First-principles data

crystal, symmetry, system, theory, lattice thermal conductivity [W/m-K], lattice thermal conductivity κl in the absence of isotopic disorder [W/m-K], lattice thermal conductivity at a grain size of 100 nm [W/m-K], lattice component of thermal diffusivity [mm²/s], CV [MJ/(m³ K)], specific-heat-weighted anharmonic phonon linewidth in percent of frequency
ScInO₃, R-3, evaluated at temperature T = 600 K, r²SCAN, 5.4, 5.4, 3.7, 1.7, 3.17, 3.9